DFT results

When TiAu2 (I4/mmm) (-1.2% equibiaxial strain in (100)) is calculated with r2SCAN+D3(BJ), the electronic density of states near the Fermi level (within about 0.2 eV) is 0.459 states/eV per atom, the Fermi velocity averaged over the Fermi surface is 3.152 10⁵ m/s, the spin polarization around the Fermi energy is 42.21 % and the max. atomic spin moment ms is 0.454 μB. We ran HSE06 with spin–orbit coupling on holes in AgPtF5 (C2/c) (remark: The holes are so heavy that they may hop rather than move in bands, which the calculation assumes) and found that its thermopower S with 1e+18 carriers/cm³ at 300 K is 744 μV/K, its thermopower S with 1e+19 carriers/cm³ at 300 K is 546 μV/K, its thermopower S with 1e+20 carriers/cm³ at 300 K is 348 μV/K and its thermopower S with 1e+21 carriers/cm³ at 300 K is 151 μV/K. When a native Hf interstitial in BaHf2O5 (C2/m) is calculated with r2SCAN with HSE06 band edges (remark: further charges may be stable), the spectral width of the emission at T = 300 K (h⁺ capture, initial q = +3) is 0.74 eV. When CaAgSn (P-6m2) is calculated with r2SCAN meta-GGA, the CIELAB lightness L* is 76, the redness (a*) is -1, the yellowness (b*) is -6 and the CIELAB chroma C* is 6. When Y8As3NSe4 (R-3m) is calculated with r2SCAN meta-GGA, the volume-specific absorption cross-section σ_abs/V of a small sphere in H₂O (400–700 nm) is 11 μm²/μm³ and the volume-specific absorption cross-section σ_abs/V of a small sphere in H₂O (700–1350 nm) is 21 μm²/μm³. When Ge2As2S7 (P21/c) is calculated with r2SCAN meta-GGA, the computed energy band gap is 2.52 eV. We ran r2SCAN+rVV10 on Sc2Ge3Br6Cl6 (P-31m) and found that its formation energy from the elements is -1.45 eV per atom. When Hg2Zn3S2Te3 (R3m) is calculated with PET-OMAD-S (machine-learned potential), the C44 is 15.89 GPa, the Hill-averaged Poisson ratio is 0.339, the polycrystalline longitudinal elastic wave velocity vl is 3.406 km/s, the S-wave velocity of the polycrystalline material is 1.682 km/s and the Debye temperature from elastic constants is 187.8 K. We ran r2SCAN meta-GGA on PdCdAs (I4/mmm) and found that its volume is 18.9 Å3/atom. We ran r2SCAN with spin–orbit coupling on InGaN2 (Pmc21) (remark: The undoped crystal's own electrons and holes change the coefficient by 10 μV/K or more up to 10¹⁸ per cm³ at 900 K, and the second set's often at heavier doping and lower temperature too. Those values hang on the gap, and on giving electrons and holes the same relaxation time. r2SCAN usually makes a gap too narrow. HSE06 gives these bands a gap of 1.60 eV) and found that its intrinsic a-axis thermopower at 600 K is -481 μV/K, its intrinsic a-axis thermopower at 900 K is -341 μV/K, its intrinsic Seebeck coefficient along the b axis at 600 K is -630 μV/K, its intrinsic Seebeck coefficient along the b axis at 900 K is -408 μV/K, its thermoelectric power of the undoped crystal parallel to the c axis at 600 K is -648 μV/K and its thermoelectric power of the undoped crystal parallel to the c axis at 900 K is -419 μV/K. When a C14H20CoCuN4O12(10-2) slab (P-1) (outermost layer half a layer of H2O2, subsurface H, from the bulk band edges) is calculated with HSE06 hybrid DFT, the E_vac − E_CBM is 3.52 eV. We ran r2SCAN meta-GGA on MoFeSb (F-43m) and found that its real relative permittivity (n² − k²) at 633 nm is 3.0 and its optical dielectric constant (imaginary part, 633 nm) is 35.